DFT results

Compound, Symmetry, Functional, Theoretical density [g cm⁻³], Energy relative to competing phases [meV/atom], Cohesive energy per atom [eV per atom], Density of states at the Fermi level [per eV per atom]
NaBaRh, Cmcm, r2SCAN+rVV10, 4.32, 30, 3.15, 0.50
TlCuHg2Te4 (thallium copper mercury telluride), I-42m, r2SCAN meta-GGA, 7.33, 12, 2.18, 0.027